Computed values

monoclinic NbKTe2 (P21/m, no. 11)
functional: r2SCAN
density: 5.60 g/cm³
energy above the lowest-energy combination of other phases: 77 meV/atom
cohesive energy Ec: 3.73 eV/atom
N(EF): 0.30 per eV per atom

cubic Rb2Se, -0.75% isotropic strain within the (001) plane
functional: r2SCAN
density: 3.208 g/cm³
average distance from each atom to its closest neighbor: 3.476 Å
distance from rubidium to the closest atom in its first coordination shell: 3.476 Å
distance from rubidium to the furthest atom in its first coordination sphere: 3.476 Å
strain perpendicular to the (001) plane: 0.605 %
lab value: unstrained Rb2Se (Fm-3m): density 3.22 g/cm³

cubic antiperovskite PbCa3O
functional: r2SCAN+rVV10
density: 5.10 g/cm³
cohesive energy Ec: 4.32 eV/atom

Nb3Co4Si4 (Immm)
functional: PBE
density: 7.20 g/cm³
energy above the lowest-energy combination of other phases: 71 meV/atom
cohesive energy Ec: 6.04 eV/atom
N(EF): 0.56 per eV per atom

rock-salt SrS, +3.6% isotropic strain within the (001) plane
functional: PBEsol
density: 3.521 g/cm³
average distance from each atom to its closest neighbor: 2.953 Å
distance from sulfur to the closest atom in its first coordination shell: 2.953 Å
distance from sulfur to the furthest atom in its first coordination sphere: 3.092 Å
strain perpendicular to the (001) plane: -1.046 %
lab value: unstrained SrS (Fm-3m): density 3.67 g/cm³ (x-ray)

antiperovskite InMn3N
functional: r2SCAN
density: 7.10 g/cm³
energy above the lowest-energy combination of other phases: -21 meV/atom
cohesive energy Ec: 3.71 eV/atom
N(EF): 0.52 per eV per atom

LiMnTe2 (P3m1)
functional: r2SCAN
density: 4.32 g/cm³
energy above the lowest-energy combination of other phases: 175 meV/atom
cohesive energy Ec: 2.91 eV/atom
N(EF): 0.46 per eV per atom

SrPt2As2 (P4/nmm)
functional: r2SCAN+rVV10
density: 10.54 g/cm³
energy above the lowest-energy combination of other phases: 70 meV/atom
cohesive energy Ec: 4.90 eV/atom
N(EF): 0.60 per eV per atom

antiperovskite Sc3InN (Pm-3m)
functional: r2SCAN
density: 4.96 g/cm³
energy above the lowest-energy combination of other phases: -111 meV/atom
cohesive energy Ec: 5.12 eV/atom
N(EF): 0.47 per eV per atom

cubic InCdPdLi (F-43m, no. 216)
functional: r2SCAN
density: 8.20 g/cm³
energy above the lowest-energy combination of other phases: -22 meV/atom
cohesive energy Ec: 2.78 eV/atom
N(EF): 0.28 per eV per atom

rhombohedral TlRbO2 (R-3m, no. 166)
functional: r2SCAN+rVV10
density: 8.05 g/cm³
energy above the lowest-energy combination of other phases: -82 meV/atom
cohesive energy Ec: 3.39 eV/atom

rhombohedral Ga4TlAsP4 (R3m, no. 160)
functional: r2SCAN+rVV10
density: 5.19 g/cm³
energy above the lowest-energy combination of other phases: 96 meV/atom
cohesive energy Ec: 3.49 eV/atom

hexagonal BeC2O (P-6m2, no. 187)
functional: PBE
density: 1.64 g/cm³
energy above the lowest-energy combination of other phases: 143 meV/atom
cohesive energy Ec: 6.87 eV/atom
N(EF): 0.00 per eV per atom

wurtzite-derived Mg2SbN3
functional: r2SCAN+rVV10
density: 4.38 g/cm³
energy above the lowest-energy combination of other phases: -32 meV/atom
cohesive energy Ec: 4.05 eV/atom

KBiS2 (P21/c)
functional: r2SCAN+rVV10
density: 4.72 g/cm³
cohesive energy Ec: 3.32 eV/atom

MnPd2Cl6 (P-31m)
functional: r2SCAN+U+rVV10
density: 4.02 g/cm³
energy above the lowest-energy combination of other phases: 51 meV/atom

monoclinic VTlOF4 (C2, no. 5)
functional: r2SCAN+rVV10
density: 5.53 g/cm³
cohesive energy Ec: 4.67 eV/atom

Be2NI (P-421m)
functional: r2SCAN+rVV10
density: 3.64 g/cm³
energy above the lowest-energy combination of other phases: 201 meV/atom
cohesive energy Ec: 4.34 eV/atom

tetragonal SnEuP (P4/nmm, no. 129)
functional: r2SCAN
density: 6.30 g/cm³
energy above the lowest-energy combination of other phases: -59 meV/atom
cohesive energy Ec: 3.89 eV/atom
N(EF): 0.59 per eV per atom

CaNiAs (I41md)
functional: r2SCAN
density: 5.06 g/cm³
energy above the lowest-energy combination of other phases: 6 meV/atom
cohesive energy Ec: 4.10 eV/atom
N(EF): 0.47 per eV per atom

tetragonal SnHgRb2Te4 (I-42m, no. 121)
functional: r2SCAN+rVV10
density: 5.80 g/cm³
energy above the lowest-energy combination of other phases: -28 meV/atom
cohesive energy Ec: 2.69 eV/atom

orthorhombic TiLi2GeO5 (Pmn21, no. 31)
functional: r2SCAN
density: 3.68 g/cm³
energy above the lowest-energy combination of other phases: 1 meV/atom
cohesive energy Ec: 5.41 eV/atom

monoclinic La2C3 (C2/m, no. 12)
functional: r2SCAN+rVV10
density: 5.47 g/cm³
energy above the lowest-energy combination of other phases: 175 meV/atom
cohesive energy Ec: 6.47 eV/atom
N(EF): 0.23 per eV per atom
lab value: La2C3 (I-43d): density 6.08 g/cm³

orthorhombic GaRh2As (Pmc21, no. 26)
functional: r2SCAN
density: 9.52 g/cm³
cohesive energy Ec: 4.73 eV/atom
N(EF): 0.47 per eV per atom

KSi (I-43m)
functional: r2SCAN
density: 1.01 g/cm³
energy above the lowest-energy combination of other phases: 167 meV/atom
cohesive energy Ec: 2.73 eV/atom

triclinic BaFe2C4N4 (P1, no. 1)
functional: r2SCAN+rVV10
density: 3.38 g/cm³
energy above the lowest-energy combination of other phases: 394 meV/atom
cohesive energy Ec: 5.68 eV/atom

tetragonal AuCuPd4Eu2 (P4/mmm, no. 123)
functional: r2SCAN
density: 11.42 g/cm³
energy above the lowest-energy combination of other phases: 104 meV/atom
cohesive energy Ec: 4.03 eV/atom
N(EF): 1.21 per eV per atom

RbGeI3 (Pna21)
functional: r2SCAN+rVV10
density: 4.40 g/cm³
energy above the lowest-energy combination of other phases: 9 meV/atom
cohesive energy Ec: 2.73 eV/atom

orthorhombic Bi2TeSe2 (Pnma, no. 62)
functional: r2SCAN+rVV10
density: 7.67 g/cm³
energy above the lowest-energy combination of other phases: 39 meV/atom
cohesive energy Ec: 2.95 eV/atom
lab value: Bi2TeSe2 (skippenite, R-3m): density 7.94 g/cm³ (calculated from X-ray cell)

monoclinic MnOF2 (C2/c, no. 15)
functional: r2SCAN+U
density: 4.06 g/cm³
N(EF): 0.204 per eV per atom

rhombohedral Tc2NiCaO6 (R3, no. 146)
functional: r2SCAN+U
density: 5.78 g/cm³
energy above the lowest-energy combination of other phases: 72 meV/atom

orthorhombic Ru2YSiC (Cmcm, no. 63)
functional: PBEsol
density: 7.49 g/cm³
N(EF): 0.46 per eV per atom